Crystal  Symmetry  Method  Result
SeO2  P212121  r²SCAN+rVV10  cell volume V (Z = 4) 171.7 Å³
Cu2SnGaP4  No. 82  BEEF-vdW  cell volume V 332.0 Å³; number of atoms in the cell 16
MgHfCl6  No. 163  r²SCAN+rVV10  cell volume V (16 atoms) 402.2 Å³; volume per atom 25.14 Å³
C5H3N3O2  P21/c  r²SCAN+rVV10  cell volume V 518.4 Å³; number of formula units Z 4